DFT results

compound & symmetry & case & functional & remark & result \\
\hline
ScAu$_5$ intermetallic & Cmmm, No. 65 & - & r2SCAN & - & avg. Bader vol. (Sc) 10.1 Å3; avg. Bader vol. (Au) 19.4 Å3 \\
scandium titanium nitride ScTiN$_2$ & P4/mmm, No. 123 & - & r2SCAN & - & formation energy -2.0 eV per atom \\
vanadium antimonide VSb$_2$ & I4/mcm, No. 140 & biaxial ε$_∥$ = -2%, (110) plane & HISS & - & calculated energy band gap 0.0 eV \\
SrY$_2$Au$_2$ intermetallic & P4/mbm, No. 127 & - & r2SCAN & - & zz component of the Sr electric-field-gradient tensor in its principal axis system 8.36 ×10²¹ V/m²; η$_Q$(Sr) 0.00; magnitude of C$_Q$(Sr) 61.7 MHz; highest NQR transition frequency for Sr 10.3 MHz; zz component of the Y electric-field-gradient tensor in its principal axis system 7.17 ×10²¹ V/m²; η$_Q$(Y) 0.34 \\
Ge2S3 & Pnma & - & r²SCAN+rVV10 & - & largest phonon frequency in the Brillouin zone 370 cm⁻¹; frequency of the uppermost LO branch as q → 0 369 cm⁻¹; average phonon frequency ⟨ω⟩ 211 cm⁻¹; Debye temperature from the mean lattice vibrational frequency 405 K; largest gap in the vibrational density of states (VDOS) 0 cm⁻¹; ZPE 39.2 meV per atom \\
indium gallium aluminum phosphide InGa$_2$AlP$_4$ & C2/m, No. 12 & in the unit cell of InGa$_2$AlAs$_4$ & r²SCAN+SOC & - & N(E) within ~0.2 eV of E$_F$ 0.317 states/eV per atom \\
potassium iron oxide K$_2$Fe$_4$O$_7$ & P$\bar{3}$1m, No. 162 & - & spin-polarised G0W0 from HSE06 & - & separation between the conduction band edge and the lowest unoccupied d level in G₀W₀ starting from HSE06 0.00 eV \\
La$_3$Al$_2$Sn$_2$ intermetallic & Immm, No. 71 & - & r2SCAN & - & avg. Bader vol. (La) 27.0 Å3; avg. Bader vol. (Al) 21.4 Å3; avg. Bader vol. (Sn) 40.5 Å3 \\
CaGaTeO6 & P-31c & - & r2SCAN & - & bulk modulus K 107 GPa \\
rubidium thallium platinum oxide Rb$_3$Tl$_3$PtO$_8$ & R$\bar{3}$m, No. 166 & - & r2SCAN & - & ΔE$_{hull}$ 1 meV per atom; E$_{coh}$ 3.55 eV per atom; D$_{calc}$ 7.68 g/cm³; formation energy E$_f$ calculated with spin–orbit coupling (SOC) -1.075 eV per atom \\
Be$_5$Ge$_2$Si$_3$N$_{10}$ & I$\bar{4}$, No. 82 & - & HSE06 & - & K$_{HSE06}$ 230 GPa; modulus of rigidity from HSE06 174 GPa; HSE06 Young's modulus 417 GPa \\
SiH$_2$ & P2$_1$/m, No. 11 & - & r²SCAN+rVV10 & - & ⟨q$_{Bader}$⟩(Si) 1.34 e; ⟨q$_{Bader}$⟩(H) -0.67 e \\
SrAlNbO5 & C2/c & Sn substituting for Nb, 1 in 4 & TM & - & net spin magnetization integrated over the cell 1 μB; maximum site-projected spin moment 0.103 μB \\
Cu$_2$Al$_2$TeSe$_3$(20$\bar{1}$) & C2, No. 5 & terminated by Cu over Se, from the bulk band edges & r2SCAN & - & VBM depth below vacuum 5.1 eV \\
lanthanum magnesium aluminum sulfide La$_3$MgAlS$_7$ & P6$_3$, No. 173 & point defect Li$_\text{Mg}$, under the most favorable growth conditions for the defect & r²SCAN with HSE06 band edges & further charges may be stable & defect formation energy at mid-gap -0.43 eV \\
NiAs-type BaO & - & point defect C$_\text{O}$ & DD-RSH-CAM & - & (+4/+3) thermodynamic transition level above the valence band edge 0.10 eV; (+4/+3) thermodynamic transition level below the conduction band edge 4.84 eV; (+1/0) thermodynamic transition level above the valence band edge 2.91 eV; donor ionization energy (+1/0) 2.03 eV; acceptor ionization energy (0/-1) 3.73 eV; (0/-1) thermodynamic transition level below the conduction band edge 1.21 eV \\
vertical InSe/PtTeSe heterostructure of monolayers & - & - & r²SCAN+rVV10 with HSE06 band edges & - & barrier height for electrons going from PtTeSe to InSe 0.407 eV \\
Nb$_3$Ta intermetallic & Fm$\bar{3}$m, No. 225 & - & PET-MAD-S 1.6 (machine-learned potential) & without LO-TO splitting & highest-frequency Γ mode without LO–TO splitting 185 cm⁻¹ \\
Ag$_2$Ta$_2$O$_3$F$_6$ & P2$_1$2$_1$2$_1$, No. 19 & - & r2SCAN & - & volume 14 Å³ per atom \\
Ni2Ir & Immm & - & r2SCAN & - & minimum nickel–iridium bond distance d$_{min}$ 2.54 Å \\
cerium indium chloride CeInCl$_4$ & C2/c, No. 15 & - & r²SCAN+U shifted to the HSE06 gap & - & refractive index at 589 nm for light polarized nearly perpendicular to the ab plane 1.77; RI at 589 nm (along b) 1.78; refractive index at 589 nm for light polarized at 4° to a 1.81 \\
gold sulfide AuS & C2/m, No. 12 & - & r²SCAN+rVV10 & - & zz component of the S electric-field-gradient tensor in its principal axis system -7.50 ×10²¹ V/m²; η$_Q$(S) 0.17; magnitude of C$_Q$(S) 12.6 MHz; highest NQR transition frequency for S 6.33 MHz \\
Co$_2$Ni$_3$Ag intermetallic & P4/mmm, No. 123 & biaxial ε$_∥$ = -1.5%, (001) plane & EAM (force field) & - & lowest optical phonon frequency at Γ (imaginary shown as negative) 70.66 cm⁻¹ \\
Ca3N2 & P-3m1 & (10-11) surface, 8.9 Å film & r2SCAN & - & VBM depth below vacuum 2.5 eV \\